Simulation summary

r²SCAN+rVV10 shifted to the HSE06 gap predicts that RbPuBr5 (C2/c) has a calculated absorption edge offset above Eg of 0.08 eV, an absorption threshold for vertical transitions at α = 10 μm⁻¹ of 2.80 eV, a direct optical absorption coefficient α at λ = 589 nm of 6.0 per μm and an ideal solar cell efficiency η (thickness L = 0.5 μm, direct absorption) of 21.0 %.
r²SCAN+rVV10 with HSE06 band edges predicts that As(Se) in BiSe₂ (bismuth diselenide) (C2/m, no. 12) (4i, frac. coords. 0.42 0 0.04, growth conditions minimizing the defect's E_form) (remark: further charges may be stable) has an E_f(q = +1, EF = E_VBM) of 0.56 eV and an E_f(q = -1, EF = E_VBM) of 1.54 eV.
DFT-r2SCAN gives intermetallic Sc₄In₃Sn (Pmm2, no. 25) a mean imaginary part of the interband dielectric function from 800 to 2500 nm of 23.
DFT-HSE06 predicts that Hg2AuPO4 (Pbam) has a calculated direct gap Eg^dir of 2.03 eV and a calculated band gap with SOC of 2.03 eV.
G0W0 and the Bethe-Salpeter equation, for the lowest exciton, which may be dark or indirect gives Ba₃P₃O₁₀Cl (Pca2₁, no. 29) (structure relaxed at the r²SCAN level) a calculated optical band gap of 7.62 eV.
DFT-r2SCAN predicts that intermetallic Mg₃Ir₂In₃ (P-62m, no. 189) has a spectral width of the indefinite-permittivity range of 0.00 eV and a mean imaginary part of the interband dielectric function from 800 to 2500 nm of 51.
DFT-r2SCAN predicts that intermetallic LaY₂Rh (Cmcm, no. 63) has a total magnetic moment per atom of 0.20 Bohr magnetons per atom.
r²SCAN+rVV10 with HSE06 band edges predicts that W(In) in InP (indium(III) phosphide) (at the allowed chemical potentials that minimize its formation energy) has an E_f(q = +3, EF = E_VBM) of 1.98 eV, an E_f(q = +2, EF = E_VBM) of 1.84 eV, an E_f(q = +1, EF = E_VBM) of 1.86 eV, an E_f(q = 0, EF = E_VBM) of 3.00 eV, an E_f(q = -1, EF = E_VBM) of 4.47 eV and an E_f(q = -2, EF = E_VBM) of 6.52 eV.